formula & symmetry & theory & highest AO figure of merit for longitudinal acoustic waves [10⁻¹⁵ s³/kg] & largest Brillouin scattering figure of merit n⁷p²/ρv [10⁻⁹ m² s/kg] & pressure derivative of the average refractive index (dn/dP) [10⁻³ per GPa] & highest photoelastic stress coefficient [per TPa] \\
\hline
CdZnGe$_{2}$P$_{4}$ & I-4, No. 82 & r2SCAN+rVV10 & 44.21 & 186.2 & -11.57 & 32.2 \\
Mg$_{2}$CdZnS$_{4}$ & I-42m, No. 121 & r2SCAN+rVV10 & 1.10 & 51.5 & 1.05 & 16.8 \\
cubic Cs2AgInCl6 & - & r2SCAN & 29.59 & 381.8 & 21.20 & 26.81 \\
α-Na$_{3}$AlF$_{6}$ & - & r2SCAN+rVV10 & 0.26 & 10.4 & 2.33 & 1.34 \\